DFT results

Calculations on trigonal InSiO3 (P-31m) with DFT-LDA yield a reciprocal of the direction-averaged inverse hole effective mass of 1.009 m_e.
With r2SCAN+D3(BJ), we obtain for trigonal Hf3ZrS5Se3 (P3m1) a reciprocal of the direction-averaged inverse hole effective mass of 0.277 m_e.
With TASK, we obtain for monoclinic BeCdHgTe3 (Cm) a reciprocal of the direction-averaged inverse hole effective mass of 0.266 m_e.
Calculations on triclinic SbAs7O12 (P1) with PBEsol+D3 (remark: doubtful) yield a reciprocal of the direction-averaged inverse hole effective mass of 1.967 m_e.
With DFT-LDA, we obtain for KBrF2 (P63/mmc) a reciprocal of the direction-averaged inverse hole effective mass of 1.720 m_e, an elastic constant C11 of 32.51 GPa, an elastic constant C12 of 19.85 GPa, an elastic constant C13 of 23.62 GPa and an elastic constant C33 of 39.66 GPa.
With mTASK, we obtain for cubic PdTl2Cl6 (Fm-3m) (remark: doubtful) a reciprocal of the direction-averaged inverse hole effective mass of 2.522 m_e.
Calculations on trigonal MgCdZn4Se6 (P3m1) with DFT (PBEsol) yield a reciprocal of the direction-averaged inverse hole effective mass of 0.365 m_e, a G_H of 21.68 GPa, an isotropic Young's modulus in the Voigt–Reuss–Hill (VRH) scheme of 57.90 GPa, an elastic constant C11 of 88.35 GPa and an elastic constant C12 of 45.30 GPa.
With DFT (PBEsol), we obtain for Sc2AlGaN4 (Pm) (at 20 GPa) a reciprocal of the direction-averaged inverse hole effective mass of 0.432 m_e.
Calculations on monoclinic AuSbO2 (C2/m) with DFT (PBEsol) (remark: doubtful) yield a reciprocal of the direction-averaged inverse hole effective mass of 1.740 m_e.
With MGGAC, we obtain for MgGe2S2Se (I4/mmm) a reciprocal of the direction-averaged inverse hole effective mass of 0.124 m_e and a median ħω of optical transitions of 2.787 eV.
With DFT (PBEsol), we obtain for KRb2Cu3As2 (R-3m) a reciprocal of the direction-averaged inverse hole effective mass of 1.015 m_e, a G_H of 8.79 GPa, an isotropic Young's modulus in the Voigt–Reuss–Hill (VRH) scheme of 23.60 GPa, an elastic constant C11 of 40.30 GPa, an elastic constant C12 of 12.74 GPa and an elastic constant C13 of 18.16 GPa.
With r2SCAN meta-GGA, we obtain for monoclinic ZrTiN2O (C2/m) a reciprocal of the direction-averaged inverse hole effective mass of 0.355 m_e and a maximum phonon frequency at Γ (simulation cell) of 675.3 cm⁻¹.